Calculated properties

AM05 predicts that PtCo2Pd [P4mm] has a volume per atom of 12.7 Å3/atom. r2SCAN predicts that Bi2ZnO6 [P-31m, No. 162] (at 300 K) has a Λ_median of heat-carrying phonons of 16 nm, a v_median of heat-carrying phonons of 2.4 km/s and a median heat-carrier lifetime of 6.3 ps. r2SCAN predicts that Ru5Ir3 [Cmmm, No. 65] has a Fermi-level density of states of 0.86 per eV per atom. PBEsol gives a neutral Ti monovacancy (V(Ti)) in Zr3Ti3Ge2P [P-62m, No. 189] (27-atom cell) an electronic DOS in a window of about ±0.4 eV centered on the Fermi energy of 0.732 states/eV per atom. In the lab, Y2O3 (Ia-3) shows an electronic permittivity of 3.7 (square of refractive index) and a refractive index of 1.92 (at 589 nm). HSE06 predicts that Y2O3 (yttrium oxide) [R-3c, No. 167] has an ε∞ of 3.66, a real part of the refractive index of 1.91, a refractive index anisotropy (Δn) of 0.046, an electronic zero-frequency reflectivity R(0) of 0.098 and an electronic dipole polarizability of 8.17 Å³ per formula unit. HSE06 gives CO2 [P42/mnm] a calculated E_gap of 8.43 eV. r2SCAN+U predicts that Na2FeRuO6 [P21/c, No. 14] has a Fe 3d partial density of states at the Fermi level per eV per Fe atom of 0.086, a Ru 4d partial density of states at the Fermi level per eV per Ru atom of 0.95 and an O 2p partial density of states at the Fermi level per eV per O atom of 0.26. In the lab, As (amorphous) shows a band gap of 1.18 eV (300 K). HSE06 predicts that As (arsenic) [I213, No. 199] has a calculated E_gap of 1.17 eV. HSE06 gives SrCaMgP2 [Cmc21] a calculated smallest direct band-gap energy Eg,dir of 2.04 eV and a calculated electronic band gap Eg with SOC included of 1.76 eV. r2SCAN+DMFT at 600 K with a fixed double counting gives Hf3NbCo8 [R3m, No. 160] a proportion of states on the magnetic ions at the poorer edge of the DMFT band gap, defined as 0 if the gap is absent or set by a broad band of 0.00 %. r2SCAN and r2SCAN+rVV10 predicts that PtO2 (platinum dioxide) [P63mc, No. 186] has a highest linear electro-optical (Pockels) coefficient of 0.92 pm/V, a max. electro-optic FOM (n³r) of 11.8 pm/V and a maximum n³r/ε with ε along the applied field of 2.11 pm/V. r2SCAN predicts that SrLaMgRuO6 [Pc] has a conduction-band density-of-states effective mass of 18 m_e, a NC (300 K) of 1.9e+21 cm⁻³, a separation between the lowest conduction band and the next one of the same spin of 0.00 eV, a mh* of 10 m_e, a hole DOS mass mdh of 12 m_e and an effective density of states in the valence band at 300 K of 1.1e+21 cm⁻³. r2SCAN gives ZrTa3Co2 [Fmm2, No. 42] an electronic density of states N(EF) with SO coupling of 0.89 per eV per atom and a cohesive energy with SOC of 6.37 eV atom⁻¹. HSE06 + spin-orbit coupling gives electrons in BaYCuTe3 [Cmcm, No. 63] a thermopower S with 1e+18 carriers/cm³ at 600 K of -495 μV/K, a thermopower S with 1e+19 carriers/cm³ at 600 K of -300 μV/K and a thermopower S with 1e+20 carriers/cm³ at 600 K of -126 μV/K. r2SCAN+rVV10 gives C20H16CoN6O10 [P-1, No. 2] an absolute difference between majority- and minority-spin VBM energies of 0.58 eV and a spin splitting between the conduction band edges of 0.14 eV. r2SCAN predicts that MoO3 (molybdenum trioxide) [Pnma, No. 62] has a zz component of the Mo electric-field-gradient tensor in its principal axis system of -9.05 ×10²¹ V/m², a Mo-site field-gradient asymmetry parameter of 0.81, a magnitude of e²qQ/h at the Mo site of 4.81 MHz and a highest-frequency Mo NQR line of 1.31 MHz.